Simulation summary

ωB97X run on SrSnS2 (Pm), on the lattice of SrGeS2 finished: calculated band gap = 4.93 eV
HSE06 run on K2NaInAs2 (Ibam, no. 72) finished: calculated band gap = 1.42 eV
HSEsol run on AlIn2Se2S2 (C2/m) finished: calculated band gap = 0.00 eV
r2SCAN+rVV10 run on CaY3Te3I2 (P3m1, no. 156) finished: calculated band gap = 0.00 eV
HSE06 run on RbLi6NbO6 (R-3m, no. 166) finished: calculated band gap = 5.43 eV
HSE06 run on LiGa2SbSe2 (P63mc, no. 186) finished: calculated band gap = 2.00 eV
HSE06 run on LaU2O7 (P21/m, no. 11) finished: calculated band gap = 2.04 eV
HSE06 run on BiMgF5 (P21/c, no. 14) finished: calculated band gap = 6.42 eV
HSE06 run on TlP4N7 (Pmn21, no. 31) finished: calculated band gap = 4.68 eV
HSE06 run on RbCrSe2O8 (P-3), spins 120° spiral finished: calculated band gap = 4.69 eV
r2SCANh run on Li3Tc4ON7 (Cmc21, no. 36), no spin finished: calculated band gap = 0.60 eV
r2SCAN+rVV10 run on Li5AgHg3Sb4 (P-43m, no. 215) finished: calculated band gap = 0.00 eV
PBEsol run on ZnRhSi2 (P4/nmm, no. 129), +3% uniaxial strain along [010] finished: calculated band gap = 0.00 eV
HSE06 run on Rb2HPO4·2H2O (P21/c, no. 14) finished: calculated band gap = 6.56 eV
HSE06 run on Y3MgSc3S8 (R-3m, no. 166) finished: calculated band gap = 0.00 eV
HSE06 run on AgMgPO4 (I-4, no. 82) finished: calculated band gap = 4.15 eV
HSE06 run on LaSr2Ca3 (P4/mmm) finished: calculated band gap = 0.00 eV
r2SCAN+U run on BaNi2Cl6 (P21/c, no. 14) finished: calculated band gap = 2.96 eV
HSE06 run on Li2LaAtO6 (R-3, no. 148) finished: calculated band gap = 3.05 eV
r2SCAN0 run on CdHg4S5 (Imm2) finished: calculated band gap = 1.44 eV
r2SCAN run on Zr5Al3C (P63/mcm, no. 193) finished: calculated band gap = 0.00 eV
WC run on MgCdHf2Ti2O10 (Cm) finished: calculated band gap = 3.13 eV
HSE06 run on NiS6F2 (C2/m, no. 12) finished: calculated band gap = 2.34 eV
HSE06 run on La6AsPSe4 (C2/m, no. 12) finished: calculated band gap = 0.00 eV
r2SCAN+rVV10 run on Be6SnTe8 (P-42m, no. 111) finished: calculated band gap = 0.58 eV
HSE06 run on Li3PmSc2S6 (C2/m, no. 12) (remark: 4f levels left out) finished: calculated band gap = 2.62 eV
HSE06 run on zinc-blende Ge0.5Si0.5 finished: calculated band gap = 1.10 eV [experiment: Ge0.5Si0.5 (alloy, amorphous): optical gap 1.45 eV (film, hydrogenated a-Si,Ge:H, about 50 at.% Ge, glow discharge, Tauc plot)]
HSE06 run on C10H12N2O (P-1, no. 2) finished: calculated band gap = 3.64 eV
HSE06 run on SrLaAgSn (F-43m, no. 216) finished: calculated band gap = 0.00 eV
HSE06 run on Tl2ZrW3O12 (C2) finished: calculated band gap = 4.33 eV
r2SCAN+rVV10 run on Li4CuAgSb2 (I-42d, no. 122) finished: calculated band gap = 0.70 eV
HSE06 run on BaAgP3O9 (P212121, no. 19) finished: calculated band gap = 5.13 eV